Task: estimate the GFN1-xTB (tight binding) result for B1 InAs.
Answer: unit cell volume (Z = 4) 156.1 Å³

Q: What does r²SCAN+D3(BJ)-ATM give for LaAuO (#166)?
A: The unit cell volume (hexagonal axes) is 378.8 Å³ and the number of formula units Z is 6.

Q: What does r²SCAN+rVV10 give for CsPtHCl6 (#1)?
A: The unit cell volume (Z = 1) is 243.9 Å³ and the volume per atom is 27.10 Å³.

Q: What does optB86b-vdW give for ReIr3 (#194)?
A: The cell volume V (8 atoms) is 115.3 Å³.

Task: estimate the DFT (LDA) result for NbN (#225).
Answer: unit-cell volume (Z = 4) 81.73 Å³ and volume per atom 10.22 Å³

Q: What does DFT-PBEsol give for Na2ClF (#123)?
A: The cell volume V (Z = 1) is 72.20 Å³ and the volume per atom is 18.05 Å³.

Task: estimate the SevenNet-l3i5 (machine-learned potential) result for Zr4TiO10 (#166).
Answer: unit cell volume (hexagonal axes) 494.6 Å³ and number of formula units Z 3

Q: What does DFT-r2SCAN give for YFeGe2 (R-3m) (remark: not the ground state; doubtful)?
A: The volume of the conventional unit cell (hexagonal axes, 12 atoms) is 219.8 Å³.

Q: What does DFT-r2SCAN give for YFe2 (#227) (remark: doubtful)?
A: The unit cell volume (Z = 8) is 396.9 Å³.

Q: What does DFT-r2SCAN give for Hf6In2N (P-3m1)?
A: The cell volume V (Z = 1) is 175.6 Å³.

Task: estimate the DFT-HSE06 result for Ca2V2O7 (#2).
Answer: conventional cell volume 292.2 Å³, number of atoms in the cell 22 and volume per atom 13.28 Å³

Task: estimate the TM result for Sc3GaN4 (#12).
Answer: volume of the unit cell 176.2 Å³, number of formula units Z 2 and volume per atom 11.01 Å³